DFT results

Na2HPO4 in Pmn21 was studied in GGA-PBEsol, where its unit cell volume (Z = 2) equals 209.9 Å³ and its volume per atom equals 13.12 Å³.
trigonal Cd6TeS5 in P31m was studied in r²SCAN, where its cell volume V equals 322.9 Å³ and its number of atoms in the cell equals 12.
orthorhombic LaZn2Ga in Amm2 was studied in r²SCAN, where its cell volume equals 325.8 Å³ and its number of formula units Z equals 4.
Within MACE-MPA-0 (machine-learned potential), tetragonal AlSi2NbO8 in I-4m2 is found to have a unit cell volume (Z = 2) of 241.6 Å³.
trigonal KSrRhF6 in P312 was studied in DFT-LDA, where its unit-cell volume (Z = 1) equals 140.2 Å³ and its volume per atom equals 15.58 Å³.
orthorhombic YFeC in Pnma was studied in r²SCAN, where its volume of the unit cell (Z = 4) equals 178.1 Å³.
cubic Mn in Im-3m was studied in GGA-PBEsol, where its unit cell volume equals 20.96 Å³ and its number of atoms in the cell equals 2.
orthorhombic ZnHg3Te4 in Amm2 was studied in GGA-PBEsol, where its conventional cell volume equals 524.3 Å³ and its number of formula units Z equals 2.
Within r²SCAN+U, triclinic SrLaCoO4 in P-1 is found to have a volume of the unit cell (Z = 4) of 366.2 Å³ and a volume per atom of 13.08 Å³.
tetragonal Li2TlI3 in P-4m2 was studied in r²SCAN+rVV10, where its unit cell volume (Z = 1) equals 201.4 Å³.
tetragonal MgCdSn2As4 in I-4 was studied in r²SCAN+rVV10, where its cell volume equals 442.2 Å³ and its number of formula units Z equals 2.
Ni2Te3Se in C2/m was studied in r²SCAN+rVV10, where its unit-cell volume equals 517.0 Å³, its number of atoms in the cell equals 24 and its volume per atom equals 21.54 Å³.
Within GGA-PBE, cubic NaTaO3 in Pm-3m is found to have a unit cell volume of 63.06 Å³ and a number of formula units Z of 1.
hexagonal YPdPb in P-62m was studied in GGA-PBE, where its volume of the unit cell equals 208.1 Å³ and its number of formula units Z equals 3.
Within rigid-ion Morse (force field), SrZrO3 in C2/c is found to have a cell volume of 646.4 Å³, a number of formula units Z of 8 and a volume per atom of 16.16 Å³.
cubic Co3NiH in Pm-3m was studied in GGA-PBEsol, where its unit cell volume equals 43.55 Å³, its number of formula units Z equals 1 and its volume per atom equals 8.710 Å³.
Within GFN1-xTB (tight binding), cubic NiSi in F-43m is found to have a cell volume V (Z = 4) of 144.3 Å³.
Within r²SCAN, WP in I41md is found to have a volume of the conventional unit cell (8 atoms) of 115.9 Å³.
scheelite-type ZrGeO4 was studied in PET-OMat-S (machine-learned potential), where its volume of the conventional unit cell (24 atoms) equals 258.1 Å³.
orthorhombic Ta2WSi6 in C222 was studied in r²SCAN, where its unit-cell volume (Z = 2) equals 252.8 Å³.
Within r²SCAN, Co3ZnAl2 in P-3m1 is found to have a unit-cell volume of 67.74 Å³ and a number of atoms in the cell of 6.
monoclinic V2(PO4)3 in C2 was studied in r²SCAN+U, where its conventional cell volume (68 atoms) equals 866.3 Å³.
Within GGA-PBE, hexagonal LiNbO2 in P63/mmc is found to have a conventional cell volume of 79.00 Å³, a number of formula units Z of 2 and a volume per atom of 9.875 Å³.
Within PET-OMat-S+D3(BJ) (machine-learned potential), rhombohedral Ga4Se3S in R3m is found to have a unit-cell volume (hexagonal axes) of 568.6 Å³ and a number of formula units Z of 3.
Within GGA-PBE, tetragonal ordered Hf0.5Ti0.5O2 in P-4m2 is found to have a cell volume V (6 atoms) of 64.56 Å³.
monoclinic KRbLi2ZrTe4 in P2 was studied in r²SCAN, where its cell volume (Z = 1) equals 322.3 Å³ and its volume per atom equals 35.81 Å³.
cubic NaZnN in F-43m was studied in WC, where its volume of the conventional unit cell equals 146.8 Å³ and its number of formula units Z equals 4.
Within GGA-PBEsol, monoclinic In3AlPAs3 in Pm is found to have a volume of the conventional unit cell (8 atoms) of 208.3 Å³.
Within r²SCAN, hexagonal CsLiY2O4 in P63/mmc is found to have a unit cell volume of 268.0 Å³ and a number of formula units Z of 2.
Within r²SCAN, orthorhombic SrMg4Ga2 in Cmmm is found to have a unit cell volume of 332.4 Å³ and a number of formula units Z of 2.
Within r²SCAN+U, rhombohedral Mn2FeTaO6 in R3 is found to have a cell volume (hexagonal axes) of 334.8 Å³ and a number of formula units Z of 3.
Within DFT-LDA, tetragonal IrNiSi2 in P4mm is found to have a unit cell volume (4 atoms) of 49.63 Å³.